* amorphous Ta72Ga17Hf11 oxide: r2SCAN+rVV10 (remark: a learned potential made the glass) density 7.37 g/cm³
* Hf2TeO6 [No. 14]: r2SCAN+rVV10 density 8.81 g/cm³, energy above competing phases 56 meV/atom, cohesive energy 6.56 eV/atom
* xenon difluoride (XeF2) [No. 139]: r2SCAN+rVV10 density 4.64 g/cm³, energy above competing phases -24 meV/atom, cohesive energy 1.26 eV/atom [lab value: density 4.32 g/cm³ (tetragonal, single crystal, from unit cell, X-ray and neutron diffraction)]
* amorphous Co79Y21: r²SCAN (remark: a learned potential made the glass) density 7.330 g/cm³, formation energy 0.018 eV/atom
* Y2TiO3(O2)2 [No. 62]: r2SCAN+rVV10 density 4.89 g/cm³, energy above competing phases 58 meV/atom, cohesive energy 6.34 eV/atom
* FeNbO4 [C2/m]: r2SCAN+rVV10 density 4.65 g/cm³, energy above competing phases 18 meV/atom, cohesive energy 6.27 eV/atom
* MgHg2 [No. 139]: r²SCAN density 10.84 g/cm³, energy above competing phases 19 meV/atom, cohesive energy 1.01 eV/atom, states at Fermi level 0.25 per eV per atom
* BeBCN3 [No. 20]: r²SCAN density 3.40 g/cm³, energy above competing phases 136 meV/atom, cohesive energy 6.04 eV/atom
* Pd2Te3 [No. 167]: PBEsol density 8.37 g/cm³, energy above competing phases 54 meV/atom, states at Fermi level 0.40 per eV per atom
* amorphous In2O3–SnO2–Ga2O3–ZnO (40.4 mol% In2O3, 42.6 mol% SnO2, 6.6 mol% Ga2O3, 10.3 mol% ZnO): r2SCAN+rVV10 (remark: a learned potential made the glass) density 6.587 g/cm³, Young's modulus 103.808 GPa, mean coordination of the cations 5.522, mean bond length 2.101 Å, formation energy -1.780 eV/atom
* SrPt2SnSb [No. 11]: r²SCAN density 10.3 g/cm³
* orthorhombic vanadium(III) phosphate [No. 63]: r2SCAN+U density 3.75 g/cm³, energy above competing phases -46 meV/atom
* amorphous Al2O3–La2O3–Nb2O5 (61 mol% Al2O3, 27 mol% La2O3, 12 mol% Nb2O5): r2SCAN+rVV10 (remark: a learned potential made the glass) density 4.52 g/cm³
* CN2S2Cl2 [P21/m]: r2SCAN+D4 density 2.20 g/cm³, energy above competing phases 234 meV/atom
* NiScF7 [No. 4]: r²SCAN density 3.80 g/cm³, energy above competing phases -5 meV/atom, cohesive energy 4.39 eV/atom
* GeSiSb2As2 [No. 62]: r²SCAN density 4.81 g/cm³, energy above competing phases 31 meV/atom, cohesive energy 3.26 eV/atom